DFT (r2SCAN) predicts that Mg5Pd4Ag (P4/mmm) has a resistivity times mean free path along worst axis of 13.1 ×10⁻¹⁶ Ω m². DFT (r2SCAN) predicts that Zr3Pd2Al7 (R-3m) has a resistivity times mean free path along worst axis of 29.2 ×10⁻¹⁶ Ω m². DFT (r2SCAN) gives La2Rh4Sn3Ge (P-4m2) a resistivity times mean free path along worst axis of 42.1 ×10⁻¹⁶ Ω m². DFT (r2SCAN) gives Y4In2O (I4/mmm) a resistivity times mean free path along worst axis of 93.5 ×10⁻¹⁶ Ω m². DFT (r2SCAN) predicts that Hf2TiAl3 (P63/mmc) has a resistivity times mean free path along worst axis of 32.7 ×10⁻¹⁶ Ω m² and a spin polarisation of current of 34 %. DFT (r2SCAN) predicts that Sr4Zn3Al (Pmm2) has a resistivity times mean free path along worst axis of 66.6 ×10⁻¹⁶ Ω m² and a spin polarisation of current of 12 %. DFT (r2SCAN) gives Ta2Nb5Pd2 (P-1) a resistivity times mean free path along worst axis of 12.7 ×10⁻¹⁶ Ω m². DFT (r2SCAN) gives YScCu2As4 (P4mm) a resistivity times mean free path along worst axis of 194 ×10⁻¹⁶ Ω m². DFT (r2SCAN) gives Ti4Ni2Pd3 (C2/m) a resistivity times mean free path along worst axis of 18.6 ×10⁻¹⁶ Ω m² and a spin polarisation of current of -6 %. DFT (r2SCAN) predicts that V2RuB2 (Cmmm) has a resistivity times mean free path along worst axis of 10.2 ×10⁻¹⁶ Ω m². DFT (r2SCAN) gives ScCu2Zn5 (Immm) a resistivity times mean free path along worst axis of 12.6 ×10⁻¹⁶ Ω m². DFT (r2SCAN) predicts that hcp Ag (P63/mmc) has a resistivity times mean free path along worst axis of 8.72 ×10⁻¹⁶ Ω m². DFT (r2SCAN) gives La6NbO12 (R-3) a resistivity times mean free path along worst axis of 186 ×10⁻¹⁶ Ω m² and a spin polarisation of current of -100 %. DFT (r2SCAN) gives Pd2PtGa8 (C2/m) a resistivity times mean free path along worst axis of 27.6 ×10⁻¹⁶ Ω m². DFT (r2SCAN) gives MgZrPt (Pnma) a resistivity times mean free path along worst axis of 20.6 ×10⁻¹⁶ Ω m². DFT (r2SCAN) predicts that Zr3Ni2RhAl3 (P-62m) has a resistivity times mean free path along worst axis of 38.9 ×10⁻¹⁶ Ω m². DFT (r2SCAN) predicts that Y5ZnGa2 (I4/mcm) has a resistivity times mean free path along worst axis of 61.6 ×10⁻¹⁶ Ω m². DFT (r2SCAN) gives YTiIr2Al (I-4m2) a resistivity times mean free path along worst axis of 19.5 ×10⁻¹⁶ Ω m². DFT (r2SCAN) predicts that La2CrPd3As4 (P-4m2) has a resistivity times mean free path along worst axis of 58.4 ×10⁻¹⁶ Ω m² and a spin polarisation of current of 11 %. DFT (r2SCAN) gives ScZn3 (P63/mmc) a resistivity times mean free path along worst axis of 14.6 ×10⁻¹⁶ Ω m². DFT (r2SCAN) gives Pd12Au3Al (P4/mmm) a resistivity times mean free path along worst axis of 9.42 ×10⁻¹⁶ Ω m² and a spin polarisation of current of 3 %. DFT (r2SCAN) predicts that Ag2GeAsSe4 (P1) has a resistivity times mean free path along worst axis of 42.6 ×10⁻¹⁶ Ω m². DFT (r2SCAN) predicts that Zr2CoP (Amm2) has a resistivity times mean free path along worst axis of 32.9 ×10⁻¹⁶ Ω m². DFT (r2SCAN) gives VCr2B2 (P4/mbm) a resistivity times mean free path along worst axis of 9.68 ×10⁻¹⁶ Ω m².